Calculated properties

When KMg3ZnBi3 [R3m, rhombohedral] is calculated with DFT (PBEsol) (remark: doubtful: the cell and its end members may not have kept one structure), the energy relative to the composition-weighted average of KMg4Bi3 and KZn4Bi3 in their R-3m forms is 13.04 meV atom⁻¹.